Simulation summary

r²SCAN+rVV10 predicts that Tl3NpBr7 [Cm] has a unit-cell volume (22 atoms) of 740.7 Å³.
PBEsol gives Co2PtRuSi4 [Pm, no. 6] a unit-cell volume (8 atoms) of 101.3 Å³.
r²SCAN+D3(BJ) gives zirconium disulphide (ZrS2) [R-3m, no. 166] a unit-cell volume (hexagonal axes) of 414.0 Å³, a number of formula units Z of 6 and a volume per atom of 23.00 Å³.
PET-MAD-S 1.6 (machine-learned potential) gives Ir4Hg3Si [I4/mmm, no. 139] a unit-cell volume (16 atoms) of 257.4 Å³ and a volume per atom of 16.09 Å³.
SevenNet-l3i5 (machine-learned potential) gives Nb5WGa2 [P-4m2, no. 115] a unit-cell volume of 137.2 Å³ and a number of atoms in the cell of 8.
r2SCAN predicts that HfNb2C2 [R-3m, no. 166] has a unit-cell volume (hexagonal axes) of 201.9 Å³, a number of atoms in the cell of 15 and a volume per atom of 13.46 Å³.
revPBE predicts that ordered Hf0.25Ti0.75Si [Pm, no. 6] has a unit-cell volume (8 atoms) of 126.4 Å³.
r²SCAN+rVV10 predicts that CsHgBr3 [P3_121, no. 152] has a unit-cell volume of 538.8 Å³, a number of atoms in the cell of 15 and a volume per atom of 35.92 Å³.